First-principles data

r2SCAN with HSE06 band edges predicts that ScRh3 on Si(001) (remark: this method failed its lab check) has an n-type Schottky barrier of 0.44 eV and a p-type Schottky barrier of 0.68 eV.